First-principles data

tetragonal Sn2NaCsCl6 (space group No. 123) by PET-OMat-S (machine-learned potential) => cell volume 350.0 Å³, number of formula units Z 1, volume per atom 35.00 Å³
monoclinic RhTeCl (space group No. 10) by r²SCAN+rVV10 => unit cell volume 141.8 Å³, number of formula units Z 2, volume per atom 23.64 Å³
Ca4Ag2Ga (space group R-3m) by SevenNet-0 (machine-learned potential) => cell volume V (hexagonal axes, 21 atoms) 614.8 Å³, volume per atom 29.28 Å³
orthorhombic Mn2Gd2I (space group No. 63) by r²SCAN+rVV10 => volume of the unit cell (Z = 4) 510.8 Å³
Pb2Ge3C (space group Imm2) by PBEsol => unit cell volume 282.1 Å³, number of formula units Z 2
matlockite-type bismuthyl bromide by r²SCAN+rVV10 => unit-cell volume (6 atoms) 125.3 Å³
orthorhombic AlPd (space group No. 59) by EAM (force field) (remark: doubtful: it relaxed to a cell whose proportions differ from the given one's by over 8%) => volume of the unit cell (4 atoms) 62.67 Å³
trigonal Fr3CmSb2O6 (space group No. 164) by r2SCAN => volume of the unit cell (12 atoms) 286.8 Å³
tetragonal Ta5Ge3 (space group No. 140) by HSE06 => unit-cell volume (Z = 4) 526.4 Å³
rock salt tin(II) sulfide (space group No. 225) by LDA => unit cell volume 184.0 Å³, number of atoms in the cell 8, volume per atom 23.00 Å³
β-manganese monosulfide by r²SCAN+rVV10 => unit cell volume 167.8 Å³, number of atoms in the cell 8
tetragonal Pd3Sc2Mg (space group No. 123) by MS-PBEl => volume of the unit cell 104.4 Å³, number of formula units Z 1
tetragonal Sn2Cr (space group No. 139) by optB88-vdW => cell volume (Z = 2) 115.0 Å³
SrAgAs (space group P63/mmc) by r2SCAN => cell volume V 149.2 Å³, number of formula units Z 2
rhombohedral NbTaCa2N4 (space group No. 166) by r²SCAN+rVV10 => unit cell volume (hexagonal axes) 287.3 Å³, number of formula units Z 3
trigonal RaAs2O6 (space group No. 162) by r2SCAN => cell volume V 126.5 Å³, number of formula units Z 1